Simulation summary

| formula | space group | system | method | result |
|---|---|---|---|---|
| delafossite AgInO2 | R-3m | +3.6% shear strain between [11-20] and [0001] | r²SCAN | energy difference ΔE with respect to the unstrained lattice 0.635 meV per atom; shear stress τ 0.355 GPa |
| tetragonal Pd6AlSe2 | I4mm, #107 | - | r²SCAN | unscreened plasma energy of the conduction electrons 2.89 eV; smallest eigenvalue of the unscreened plasma frequency tensor 2.07 eV; ħω of the lowest plasmon 14.87 eV; Q_LSP (−ε′/ε″) at 633 nm 0.40; opaque-surface solar absorptance α_sol 37 %; luminous transmittance of a 10 nm thick film 23 % |
| Si2N2O(110) [Cmc21] with a Nb3S4(10-10) [P63/m] overlayer | - | - | r2SCAN+rVV10 | smallest cross-interface atomic separation 2.03 Å; interface dipole potential -1.52 eV |
| rhombohedral La2NiCoO6 | R-3, #148 | - | r2SCAN+U | bulk modulus 176 GPa |